Crystal & Symmetry & Case & Theory & Remark & Result \\
\hline
CuGaAlO4 & P4122 & - & r2SCAN & - & B/G ratio 2.35; longitudinal sound velocity v$_L$ 7.71 km s⁻¹; transverse speed of sound 4.02 km s⁻¹; Debye velocity 4.49 km s⁻¹; Debye temperature θ$_D$ 626 K; κ$_L$,min 1.9 W m⁻¹ K⁻¹ \\
R-3m SrCN2(01-12) on P4mm PbTiO3(100) & - & - & r2SCAN+rVV10 with HSE06 band edges & - & barrier height for holes going from SrCN$_2$ to PbTiO$_3$ 0.120 eV; barrier height for electrons going from PbTiO$_3$ to SrCN$_2$ 1.67 eV \\
V$_5$Ge & Cmmm & - & r2SCAN+D3(BJ)-ATM+SOC & - & mean atomic volume 13.2 A^3/atom \\
Bi$_3$GaO$_6$ & P2$_1$/c & - & r2SCAN & has imaginary modes; without LO-TO splitting & highest Γ-point phonon frequency 557 cm^-1 \\
K$_3$Ca$_2$UO$_6$ & C2/m & absolute temperature 600 K & r2SCAN+U & - & lattice thermal conductivity along the a axis within a single 100 nm grain 2.1 W m⁻¹ K⁻¹; intragranular κ$_{lat}$ along the b axis (grain size 100 nm) 2.0 W m⁻¹ K⁻¹; phonon thermal conductivity in the c direction inside one 100 nm grain 1.6 W m⁻¹ K⁻¹ \\
NbCuAuZn & P4mm & - & r2SCAN & - & first-neighbor distance r(Cu–Zn) 2.51 Å; first-neighbor distance r(Nb–Cu) 2.73 Å; first-neighbor distance r(Au–Zn) 2.78 Å \\
Bi$_2$GeO$_5$ & Cm & - & r2SCAN shifted to the HSE06 gap with spin–orbit coupling & - & direct-transition absorption onset at α = 1 × 10⁴ cm⁻¹ 3.10 eV; theoretical excess of the optical onset over the energy gap 0.40 eV; direct-transition absorption onset at α = 10 × 10⁴ cm⁻¹ 3.88 eV; direct optical absorption coefficient α at λ = 589 nm 0.00 per μm; theoretical maximum power conversion efficiency of a 0.5 μm thick solar cell from direct absorption 2.9 % \\
MnPd$_8$ & I4/mmm & ε$_{biax}$ = -1.5% in the (110) plane & r2SCAN & - & magnetic moment 0.74 μ_B/atom \\
TaTi$_3$C$_4$ & Pm$\bar{3}$m & - & WC & - & heat of formation -0.94 eV atom⁻¹ \\
CaYIrO$_6$ & P$\bar{3}$1c & - & r2SCAN & - & theoretical band gap with SOC 0.00 eV \\
oP$_{10}$-CrB$_4$(101)/rhombohedral KLaO$_2$(10$\bar{1}$4) junction & - & - & r2SCAN+rVV10 & - & minimum atom–atom distance between film and substrate 1.41 Å; interfacial dipole shift 3.40 eV \\
cubic BAs(110)/orthorhombic Ca$_3$GeO(121) junction & - & - & r2SCAN+rVV10 & - & work of separation W$_{sep}$ 0.928 J/m2; minimum atom–atom distance between film and substrate 2.87 Å \\
W$_4$O$_{10}$(PO$_4$) & P2$_1$2$_1$2$_1$ & - & r2SCAN+U & - & mean atoms-in-molecules (AIM) charge on W 3.23 e; mean atoms-in-molecules (AIM) charge on P 3.93 e; mean atoms-in-molecules (AIM) charge on O -1.20 e \\
Rb$_2$Zr(IO$_3$)$_6$ & R$\bar{3}$ & - & r2SCAN & - & mean atoms-in-molecules (AIM) charge on Rb 0.90 e; mean atoms-in-molecules (AIM) charge on Zr 2.75 e; mean atoms-in-molecules (AIM) charge on I 2.71 e; mean atoms-in-molecules (AIM) charge on O -1.16 e \\
In$_6$TeO$_{12}$ & R$\bar{3}$ & In self-interstitial & r2SCAN with HSE06 band edges & further charges may be stable & ε(+2/+3) − E$_v$ 2.75 eV; E$_c$ − ε(+2/+3) 0.12 eV; ε(+1/+2) − E$_v$ 2.81 eV; E$_c$ − ε(+1/+2) 0.06 eV; ε(0/+1) − E$_v$ 2.86 eV; E$_c$ − ε(0/+1) 0.01 eV \\
AuAlTe2 & Cc & - & HSE06 & - & theoretical E$_g$^dir 1.50 eV; theoretical band gap with SOC 1.38 eV; theoretical smallest direct gap including spin–orbit coupling (SOC) 1.38 eV \\